First-principles data

Calculations on SnH4 (stannane) in Fd-3m with rev-vdW-DF2 yield a cell volume V of 460.8 Å³ and a number of formula units Z of 8.
Calculations on intermetallic Ni3Ag3Ga2 in Pmmm with MACE-MPA-0 (machine-learned potential) yield a cell volume V (8 atoms) of 114.5 Å³ and a volume per atom of 14.31 Å³.
With SCAN, we obtain for delta-Ni2Al3 a cell volume V of 66.82 Å³ and a number of atoms in the cell of 5.
With MACE-MPA-0 (machine-learned potential), we obtain for zinc aluminate spinel in Fd-3m a cell volume V of 547.0 Å³ and a number of atoms in the cell of 56.
With GFN1-xTB (tight binding), we obtain for Ti3SeS in Cmcm a cell volume V (Z = 4) of 350.0 Å³.
With HSE06+D3, we obtain for C3O3N3Cl3 (trichloroisocyanuric acid) in C2/c a cell volume V (Z = 4) of 774.7 Å³ and a volume per atom of 16.14 Å³.
With PET-MAD-S 1.6 (machine-learned potential), we obtain for Ge2Sb2Se2Te3 in Cm a cell volume V (Z = 2) of 550.3 Å³.
Calculations on intermetallic CaMg3Ag in Cmmm with r2SCAN yield a cell volume V (Z = 4) of 490.2 Å³.